Simulation summary

TcMo2CsS3 (space group P21/m)
functional: r2SCAN
mean atomic volume: 24.0 Å3/atom

VBO3 (space group P21/m)
functional: HSE06
largest sphere-integrated V moment magnitude: 1.56 μB

Co4FeTi (space group F-43m)
functional: r2SCAN
nearest-neighbour spacing d(Co–Co): 2.33 angstrom
dNN(Fe–Co): 2.74 angstrom
dNN(Ti–Co): 2.74 angstrom

fcc Pt(110) deposited on orthorhombic Sb2S3(100)
functional: r2SCAN+rVV10
minimum distance across the interface d_min: 2.25 angstrom
interfacial dipole energy: 0.382 eV

Cu8Cr (110) surface (space group I4/mmm), 10.8 Å thick
functional: r2SCAN
vacuum work function: 4.46 eV

Sr2MgRh3Zn4 (space group P-4m2)
functional: r2SCAN
CIE L*: 80
a*: 0.00
b*: 4
C*ab: 4

C10H12N2O4S (space group P-1)
functional: r2SCAN+rVV10
electric field gradient (EFG) Vzz at sulfur nuclei: -20.9 ×10²¹ V/m²
EFG asymmetry (S): 0.97
absolute value of eQV_zz/h at the sulfur nucleus: 35.1 MHz
S NQR frequency ν_NQR (highest line): 20.1 MHz

In9Pd2Ba3 (space group Immm)
functional: r2SCAN
unscreened intraband plasma energy: 2.72 eV
lowest principal unscreened plasma frequency: 2.31 eV
lowest plasmon energy ħω_pl: 10.74 eV
plasmonic quality factor −ε1/ε2 at 633 nm: 0.16
solar absorptivity of the opaque material: 39 %
VLT (10 nm film): 24 %

Ba3Bi2ThO9 (space group P-3m1)
functional: HSE06
calculated Eg: 0.00 eV

VCuAgO4 (space group Pnma)
functional: r2SCAN
remark: without LO-TO splitting
top zone-centre optical mode: 874 cm-1

galena (PbS), Pb_i
functional: DD-RSH-CAM
remark: further charges may be stable
(+/2+) charge transition level above the VBM: 0.57 eV
(+/2+) charge transition level below the CBM: 0.00 eV
(0/+) charge transition level above the VBM: 0.57 eV
(0/+) charge transition level below the CBM: 0.00 eV

Al4ZnAg (space group C2/m)
functional: r2SCAN
C46: -13.3 GPa